Computed values

Formula & Symmetry & Functional & Result \\
\hline
Ti$_{3}$MoRh & #63 & DFT-r2SCAN & convex hull distance ΔE$_{hull}$ 6 meV per atom; cohesive energy E$_{c}$ 5.47 eV atom⁻¹; total DOS at the Fermi energy 0.72 per eV per atom; bare electronic specific heat coefficient γ 8.50 mJ/(mol K²); density 7.34 g cm⁻³ \\
HfTi2Al5 & I4/mmm & DFT-r2SCAN & convex hull distance ΔE$_{hull}$ 15 meV per atom; cohesive energy E$_{c}$ 4.68 eV atom⁻¹; total DOS at the Fermi energy 0.53 per eV per atom; bare electronic specific heat coefficient γ 9.92 mJ/(mol K²); density 5.17 g cm⁻³; E$_{form}$ (SOC) -0.464 eV atom⁻¹ \\
Hf$_{3}$Pt$_{2}$AuZn$_{3}$ & #189 & DFT-r2SCAN & convex hull distance ΔE$_{hull}$ 0.0 meV per atom; cohesive energy E$_{c}$ 5.02 eV atom⁻¹; total DOS at the Fermi energy 0.59 per eV per atom; bare electronic specific heat coefficient γ 12.42 mJ/(mol K²); density 14.11 g cm⁻³; E$_{form}$ (SOC) -0.783 eV atom⁻¹ \\
LaTh3N4 & Cmmm & DFT-r2SCAN & convex hull distance ΔE$_{hull}$ 8 meV per atom; cohesive energy E$_{c}$ 6.82 eV atom⁻¹; total DOS at the Fermi energy 0.38 per eV per atom; bare electronic specific heat coefficient γ 7.12 mJ/(mol K²); density 10.53 g cm⁻³; E$_{form}$ (SOC) -1.704 eV atom⁻¹ \\
Ca5Au & Pnma & DFT-r2SCAN & convex hull distance ΔE$_{hull}$ 2 meV per atom; cohesive energy E$_{c}$ 2.64 eV atom⁻¹; total DOS at the Fermi energy 0.99 per eV per atom; bare electronic specific heat coefficient γ 13.98 mJ/(mol K²); density 3.00 g cm⁻³; E$_{form}$ (SOC) -0.341 eV atom⁻¹ \\
Pd$_{2}$Cu & #194 & DFT-r2SCAN & convex hull distance ΔE$_{hull}$ 67 meV per atom; cohesive energy E$_{c}$ 4.05 eV atom⁻¹; total DOS at the Fermi energy 1.15 per eV per atom; bare electronic specific heat coefficient γ 8.10 mJ/(mol K²); density 10.93 g cm⁻³ \\
FeVSe$_{4}$ & #11 & r2SCAN+rVV10 & convex hull distance ΔE$_{hull}$ 49 meV per atom; cohesive energy E$_{c}$ 3.99 eV atom⁻¹; total DOS at the Fermi energy 0.30 per eV per atom; bare electronic specific heat coefficient γ 4.20 mJ/(mol K²); density 5.72 g cm⁻³ \\
TiPdPt$_{14}$ & #123 & DFT-r2SCAN & convex hull distance ΔE$_{hull}$ 27 meV per atom; cohesive energy E$_{c}$ 5.77 eV atom⁻¹; total DOS at the Fermi energy 1.30 per eV per atom; bare electronic specific heat coefficient γ 49.0 mJ/(mol K²); density 19.7 g cm⁻³; E$_{form}$ (SOC) -0.247 eV atom⁻¹ \\
NiRh$_{3}$Pt$_{4}$ & #12 & DFT-r2SCAN & convex hull distance ΔE$_{hull}$ 43 meV per atom; cohesive energy E$_{c}$ 5.48 eV atom⁻¹; total DOS at the Fermi energy 1.32 per eV per atom; bare electronic specific heat coefficient γ 24.96 mJ/(mol K²); density 16.68 g cm⁻³; E$_{form}$ (SOC) -0.023 eV atom⁻¹ \\
La$_{4}$Au$_{9}$Al$_{13}$ & #187 & DFT-r2SCAN & convex hull distance ΔE$_{hull}$ 0.0 meV per atom; cohesive energy E$_{c}$ 4.33 eV atom⁻¹; total DOS at the Fermi energy 0.38 per eV per atom; bare electronic specific heat coefficient γ 23.1 mJ/(mol K²); density 8.71 g cm⁻³; E$_{form}$ (SOC) -0.785 eV atom⁻¹ \\
YSc$_{2}$Ga & #123 & DFT-r2SCAN & convex hull distance ΔE$_{hull}$ 137 meV per atom; cohesive energy E$_{c}$ 4.05 eV atom⁻¹; total DOS at the Fermi energy 1.04 per eV per atom; bare electronic specific heat coefficient γ 9.76 mJ/(mol K²); density 4.33 g cm⁻³ \\
Tl3Cr2PuTe6 & C2/m & r2SCAN+rVV10 & convex hull distance ΔE$_{hull}$ 39 meV per atom; cohesive energy E$_{c}$ 3.37 eV atom⁻¹; total DOS at the Fermi energy 0.15 per eV per atom; bare electronic specific heat coefficient γ 4.3 mJ/(mol K²); density 7.88 g cm⁻³; E$_{form}$ (SOC) -0.557 eV atom⁻¹ \\
SrNiSi & #12 & DFT-r2SCAN & convex hull distance ΔE$_{hull}$ 15 meV per atom; cohesive energy E$_{c}$ 4.24 eV atom⁻¹; total DOS at the Fermi energy 0.55 per eV per atom; bare electronic specific heat coefficient γ 3.93 mJ/(mol K²); density 4.38 g cm⁻³ \\
Zr$_{2}$TiNi$_{2}$ & #127 & DFT-r2SCAN & convex hull distance ΔE$_{hull}$ 78 meV per atom; cohesive energy E$_{c}$ 5.37 eV atom⁻¹; total DOS at the Fermi energy 1.02 per eV per atom; bare electronic specific heat coefficient γ 12.05 mJ/(mol K²); density 6.91 g cm⁻³ \\
Ba$_{7}$Ge$_{3}$N$_{2}$ & #65 & DFT-r2SCAN & convex hull distance ΔE$_{hull}$ 111 meV per atom; cohesive energy E$_{c}$ 3.52 eV atom⁻¹; total DOS at the Fermi energy 0.16 per eV per atom; bare electronic specific heat coefficient γ 4.4 mJ/(mol K²); density 5.29 g cm⁻³ \\
La$_{2}$Ag$_{3}$GaAl$_{4}$ & #115 & DFT-r2SCAN & convex hull distance ΔE$_{hull}$ 32 meV per atom; cohesive energy E$_{c}$ 3.81 eV atom⁻¹; total DOS at the Fermi energy 0.40 per eV per atom; bare electronic specific heat coefficient γ 9.4 mJ/(mol K²); density 6.13 g cm⁻³ \\
Y2MgCu4Ga3 & P-4m2 & DFT-r2SCAN & convex hull distance ΔE$_{hull}$ 50 meV per atom; cohesive energy E$_{c}$ 3.81 eV atom⁻¹; total DOS at the Fermi energy 0.55 per eV per atom; bare electronic specific heat coefficient γ 13.1 mJ/(mol K²); density 6.35 g cm⁻³ \\
Mg$_{3}$VH$_{7}$ & #194 & DFT-r2SCAN & convex hull distance ΔE$_{hull}$ 87 meV per atom; cohesive energy E$_{c}$ 2.56 eV atom⁻¹; total DOS at the Fermi energy 0.09 per eV per atom; bare electronic specific heat coefficient γ 2.3 mJ/(mol K²); density 2.04 g cm⁻³ \\
Ca3RhPd2 & Cmmm & DFT-r2SCAN & convex hull distance ΔE$_{hull}$ 56 meV per atom; cohesive energy E$_{c}$ 3.85 eV atom⁻¹; total DOS at the Fermi energy 0.37 per eV per atom; bare electronic specific heat coefficient γ 5.22 mJ/(mol K²); density 5.81 g cm⁻³ \\
Y$_{3}$Pd$_{12}$Bi & #123 & DFT-r2SCAN & convex hull distance ΔE$_{hull}$ 1 meV per atom; cohesive energy E$_{c}$ 4.71 eV atom⁻¹; total DOS at the Fermi energy 0.28 per eV per atom; bare electronic specific heat coefficient γ 10.7 mJ/(mol K²); density 10.6 g cm⁻³; E$_{form}$ (SOC) -0.706 eV atom⁻¹ \\
Au$_{2}$HfAl & #194 & DFT-r2SCAN & convex hull distance ΔE$_{hull}$ 54 meV per atom; cohesive energy E$_{c}$ 4.72 eV atom⁻¹; total DOS at the Fermi energy 0.44 per eV per atom; bare electronic specific heat coefficient γ 4.12 mJ/(mol K²); density 13.67 g cm⁻³; E$_{form}$ (SOC) -0.560 eV atom⁻¹ \\
HfNiIr & P63/mmc & DFT-r2SCAN & convex hull distance ΔE$_{hull}$ 2 meV per atom; cohesive energy E$_{c}$ 6.81 eV atom⁻¹; total DOS at the Fermi energy 0.54 per eV per atom; bare electronic specific heat coefficient γ 3.78 mJ/(mol K²); density 16.17 g cm⁻³; E$_{form}$ (SOC) -0.767 eV atom⁻¹ \\
CaPtSb & #62 & DFT-r2SCAN & convex hull distance ΔE$_{hull}$ 0.0 meV per atom; cohesive energy E$_{c}$ 4.52 eV atom⁻¹; total DOS at the Fermi energy 0.42 per eV per atom; bare electronic specific heat coefficient γ 2.94 mJ/(mol K²); density 8.85 g cm⁻³; E$_{form}$ (SOC) -1.063 eV atom⁻¹ \\
Ba$_{3}$LaMn$_{2}$O$_{8}$ & #38 & r2SCAN+U & convex hull distance ΔE$_{hull}$ 9 meV per atom; total DOS at the Fermi energy 0.04 per eV per atom; bare electronic specific heat coefficient γ 1.4 mJ/(mol K²); density 6.43 g cm⁻³ \\